Simulation summary

ZrPtIn in P-62m was studied in DFT (PBEsol), where its volume of the unit cell (Z = 3) equals 172.2 Å³.
Lu3Cu4Ge4 in Immm was studied in r2SCAN meta-GGA, where its cell volume V equals 366.5 Å³ and its number of formula units Z equals 2.
K2AcSbS4 in P2/m was studied in BLYP, where its volume of the conventional unit cell equals 245.8 Å³ and its number of atoms in the cell equals 8.
Sr2CaAlO in P4/mmm was studied in r²SCAN+rVV10, where its conventional cell volume equals 128.2 Å³ and its number of formula units Z equals 1.
VRh in Cmmm was studied in r2SCAN meta-GGA, where its volume of the conventional unit cell (8 atoms) equals 107.0 Å³.
MgCd3S4 in R3m was studied in r2SCAN meta-GGA, where its volume of the conventional unit cell (hexagonal axes) equals 593.5 Å³, its number of formula units Z equals 3 and its volume per atom equals 24.73 Å³.
Within r²SCAN+U, Li2NiMn2AlO8 in P2_12_12_1 is found to have a cell volume V (56 atoms) of 527.0 Å³.
CaPtSiGe2 in I4mm was studied in AM05, where its unit-cell volume equals 189.2 Å³ and its number of atoms in the cell equals 10.
Within revTPSS, TiAu2Zn in Fm-3m is found to have a unit-cell volume (16 atoms) of 253.6 Å³.
Within DFT (PBEsol), Co3Pt2Ni3 in P-4m2 is found to have a conventional cell volume (Z = 1) of 93.46 Å³.
MgHgCd2S4 in I-42m was studied in r2SCAN meta-GGA, where its cell volume equals 397.0 Å³ and its number of formula units Z equals 2.
Within r²SCAN+D4, Hg3AlOF7 in P3m1 is found to have a volume of the unit cell of 181.3 Å³, a number of atoms in the cell of 12 and a volume per atom of 15.11 Å³.
Within revPBE, Ba2CdGeO5 in Pmm2 is found to have a unit cell volume of 160.8 Å³, a number of atoms in the cell of 9 and a volume per atom of 17.87 Å³.
Within r²SCAN+SOC, Ti2V2CN in Imm2 is found to have a unit-cell volume (12 atoms) of 143.9 Å³ and a volume per atom of 11.99 Å³.
Sr4Ti4O11 in Amm2 was studied in r2SCAN meta-GGA, where its unit cell volume (Z = 2) equals 479.6 Å³.
PbGe3 in P-6m2 was studied in DFT (PBE), where its unit cell volume equals 228.9 Å³ and its number of atoms in the cell equals 8.
Ni2SnSb in R-3m was studied in DFT (PBEsol), where its unit cell volume (hexagonal axes, Z = 3) equals 207.3 Å³.
zircon (ZrSiO4) was studied in DFT (PBE), where its unit-cell volume (24 atoms) equals 268.6 Å³ and its volume per atom equals 11.19 Å³.
RbYS2 in R-3m was studied in r²SCAN+rVV10, where its volume of the unit cell (hexagonal axes) equals 323.6 Å³, its number of atoms in the cell equals 12 and its volume per atom equals 26.97 Å³.
Cs6ZnF8 in R-3 was studied in r2SCAN meta-GGA, where its cell volume V (hexagonal axes) equals 1056 Å³, its number of atoms in the cell equals 45 and its volume per atom equals 23.46 Å³.
Within DFT-LDA, Cd2HgZnSe4 in Pm is found to have a unit cell volume of 209.1 Å³ and a number of atoms in the cell of 8.
Within BEEF-vdW, Mo3S5Te in Cm is found to have a volume of the conventional unit cell (Z = 2) of 373.1 Å³.
Within DFT (PBE), NaLaZr2O6 in I-42m is found to have a cell volume (Z = 2) of 275.9 Å³.
BiIn2SbTe6 in Cm was studied in PBE+D3(BJ), where its volume of the conventional unit cell (20 atoms) equals 628.9 Å³.
Within MACE-MPA-0 (machine-learned potential), CaSTe4 in Cmcm is found to have a volume of the conventional unit cell of 892.3 Å³ and a number of formula units Z of 4.
Within r2SCAN meta-GGA, SnBi2 in R-3m is found to have a unit cell volume (hexagonal axes, 18 atoms) of 683.5 Å³.
Within r2SCAN meta-GGA, Ag2CuInS4 in I-42m is found to have a unit-cell volume (16 atoms) of 350.6 Å³ and a volume per atom of 21.91 Å³.
La13Ir3O24 in R-3 was studied in HSE06 hybrid DFT, where its unit-cell volume (hexagonal axes, 120 atoms) equals 1913 Å³.
Within r²SCAN+U, Cd(VO)2(PO4)2 in Fdd2 is found to have a cell volume of 1313 Å³ and a number of formula units Z of 8.
PbTm2S4 in Pnma was studied in r2SCAN meta-GGA, where its unit cell volume (28 atoms) equals 667.0 Å³.
Within r²SCAN+rVV10, Sn3Te4 in R-3m is found to have a conventional cell volume (hexagonal axes, 21 atoms) of 673.5 Å³.
Within SevenNet-l3i5 (machine-learned potential), CsVBr3 in P6_3/mmc (remark: not the ground state) is found to have a cell volume V (Z = 2) of 343.2 Å³ and a volume per atom of 34.32 Å³.